Simulation summary

orthorhombic Zr<sub>2</sub>AgAuCd<sub>4</sub> (space group Amm2, No. 38) / MACE-MPA-0 (machine-learned potential) / volume of the unit cell (Z = 2): 334.2 Å³
rhombohedral InGaS<sub>3</sub> (space group R3c, No. 161) / MACE-MPA-0 (machine-learned potential) / volume of the unit cell (hexagonal axes, Z = 6): 624.5 Å³ / volume per atom: 20.82 Å³
orthorhombic Cu<sub>2</sub>SnTe<sub>3</sub> (space group Imm2, No. 44) / DFT (PBEsol) / volume of the unit cell: 335.5 Å³ / number of formula units Z: 2
trigonal Mo<sub>5</sub>W<sub>4</sub> (space group P-3m1, No. 164) / DFT (PBEsol) / volume of the unit cell (Z = 1): 139.3 Å³
monoclinic NiPd<sub>4</sub>Bi (space group C2/m, No. 12) / BEEF-vdW / volume of the unit cell (12 atoms): 199.6 Å³
Nb2IrPd (space group P4/mmm) / MS2 / volume of the unit cell: 63.06 Å³ / number of formula units Z: 1 / volume per atom: 15.76 Å³
orthorhombic MoCr<sub>2</sub>Si<sub>6</sub> (space group C222, No. 21) / DFT (PBE) / volume of the unit cell: 225.9 Å³ / number of formula units Z: 2
monoclinic CsRbKAt<sub>3</sub> (space group C2/m, No. 12) / r2SCAN meta-GGA / volume of the unit cell (24 atoms): 1319 Å³
MoHg7As6P6O (space group P1) / r2SCAN+rVV10 / volume of the unit cell: 493.5 Å³ / number of atoms in the cell: 21
Cu2NF (space group P-4m2) / PET-MAD-S 1.6 (machine-learned potential) / volume of the unit cell (4 atoms): 45.89 Å³
tetragonal Ni<sub>2</sub>CuAl (space group I4/mmm, No. 139) / r2SCAN meta-GGA / volume of the unit cell (8 atoms): 89.99 Å³
Li4LuSc3Te8 (space group C2/m) / DFT (PBEsol) / volume of the unit cell (Z = 2): 801.9 Å³
orthorhombic NiAuSn<sub>8</sub> (space group C222, No. 21) / r2SCAN meta-GGA / volume of the unit cell: 481.8 Å³ / number of atoms in the cell: 20
monoclinic TiNb<sub>3</sub>O<sub>8</sub> (space group P2/m, No. 10) / rVV10 / volume of the unit cell (12 atoms): 141.8 Å³
tetragonal NbFe<sub>4</sub>Al<sub>5</sub> (space group P4/nmm, No. 129) / r2SCAN meta-GGA / volume of the unit cell (20 atoms): 250.6 Å³
rhombohedral Cd<sub>5</sub>S<sub>4</sub>Se (space group R3m, No. 160) / DFT (PBE) / volume of the unit cell (hexagonal axes): 814.0 Å³ / number of atoms in the cell: 30